{"formula": "cubic Au3TaTe4", "sg": "P-43m, cubic", "xc": "r2SCAN + spin-orbit coupling", "valence split off energy [eV]": 0.25, "valence spin splitting [meV]": 1, "conduction spin splitting [meV]": 0.00}
{"formula": "monoclinic Be2Sn2As3P", "sg": "C2, monoclinic", "xc": "r2SCAN + spin-orbit coupling", "valence split off energy [eV]": 0.27, "valence spin splitting [meV]": 8, "valence spin splitting coefficient α [eV Å]": 0.40, "conduction spin splitting [meV]": 5}